## wurtzite GaN (P63mc), +3% biaxial strain in the (11-20) plane, other dimensions held
GGA-PBE results
nearest-neighbor distance averaged over all atoms: 1.997 angstrom
shortest Ga–neighbor distance in the first coordination shell: 1.997 angstrom
longest Ga bond length in the first coordination shell: 2.026 angstrom

## β-cristobalite silica (I-42d), (001) in-plane biaxial strain of +2%, no out-of-plane cell relaxation
GGA-PBEsol results
nearest-neighbor distance averaged over all atoms: 1.620 angstrom
shortest O–neighbor distance in the first coordination shell: 1.620 angstrom
longest O bond length in the first coordination shell: 1.620 angstrom

## zinc metatitanate (R-3), constrained to the CdTiO3 lattice
GGA-PBEsol results
nearest-neighbor distance averaged over all atoms: 1.924 angstrom
Zn-site bond length averaged over the 6 nearest neighbours: 2.335 angstrom

## SrS (Fm-3m), on the lattice of CaS
GGA-PBEsol results
nearest-neighbor distance averaged over all atoms: 2.816 angstrom
Sr-site bond length averaged over the 6 nearest neighbours: 2.816 angstrom

## HfO2 (Pbca), (001) surface, 5.0 Å film
r²SCAN results
nearest-neighbor distance averaged over all atoms: 1.998 angstrom
film thickness (nucleus to nucleus): 4.197 angstrom
shortest interatomic distance: 1.939 angstrom

## indium aluminum nitride (InAlN2) (R3m), (0001) in-plane biaxial strain of +1.6%, no out-of-plane cell relaxation
GGA-PBEsol results
nearest-neighbor distance averaged over all atoms: 1.968 angstrom
shortest N–neighbor distance in the first coordination shell: 1.872 angstrom
longest N bond length in the first coordination shell: 2.190 angstrom

## CoCu intermetallic (P-6m2), (11-20) slab, 4.9 Å thin film
GGA-PBEsol results
nearest-neighbor distance averaged over all atoms: 2.350 angstrom
film thickness (nucleus to nucleus): 3.634 angstrom
shortest interatomic distance: 2.301 angstrom

## TiPtSn intermetallic (F-43m), constrained to the TiPtGe lattice
GGA-PBEsol results
nearest-neighbor distance averaged over all atoms: 2.563 angstrom
Sn-site bond length averaged over the 4 nearest neighbours: 2.563 angstrom

## boron phosphide (F-43m), constrained to the BAs lattice
GGA-PBEsol results
nearest-neighbor distance averaged over all atoms: 2.069 angstrom
P-site bond length averaged over the 4 nearest neighbours: 2.069 angstrom

## bcc tantalum, (001) in-plane biaxial strain of +1%, no out-of-plane cell relaxation
GGA-PBEsol results
nearest-neighbor distance averaged over all atoms: 2.861 angstrom
shortest Ta–neighbor distance in the first coordination shell: 2.861 angstrom
longest Ta bond length in the first coordination shell: 2.861 angstrom

## rubidium lanthanum sulfide (RbLaS2) (R-3m), constrained to the KLaS2 lattice
GGA-PBEsol results
nearest-neighbor distance averaged over all atoms: 2.956 angstrom
Rb-site bond length averaged over the 6 nearest neighbours: 3.250 angstrom

## A15 Mo3Ga (Pm-3n), constrained to the Mo3Al lattice
GGA-PBEsol results
nearest-neighbor distance averaged over all atoms: 2.533 angstrom
Ga-site bond length averaged over the 12 nearest neighbours: 2.751 angstrom

## SnPt2S2Te4, 2D form
r²SCAN results
nearest-neighbor distance averaged over all atoms: 2.556 angstrom
thickness between the outermost atoms: 3.189 angstrom
lattice parameter a: 6.682 angstrom
unit-cell parameter b: 11.60 angstrom
average nearest-neighbor distance around Te (CN = 3): 2.760 angstrom

## antifluorite Rb2Se (Fm-3m), +1.5% biaxial strain in the (001) plane, other dimensions held
r²SCAN results
nearest-neighbor distance averaged over all atoms: 3.522 angstrom
shortest Rb–neighbor distance in the first coordination shell: 3.522 angstrom
longest Rb bond length in the first coordination shell: 3.522 angstrom

## zirconium molybdenum phosphide (ZrMoP2) (P-6m2), (11-20) slab, 6.6 Å thin film
GGA-PBEsol results
nearest-neighbor distance averaged over all atoms: 2.429 angstrom
film thickness (nucleus to nucleus): 4.897 angstrom
shortest interatomic distance: 2.357 angstrom

## scandium indium nitride (ScInN2) (R3m), (0001) in-plane biaxial strain of +1.6%, no out-of-plane cell relaxation
GGA-PBEsol results
nearest-neighbor distance averaged over all atoms: 2.121 angstrom
shortest N–neighbor distance in the first coordination shell: 2.086 angstrom
longest N bond length in the first coordination shell: 2.187 angstrom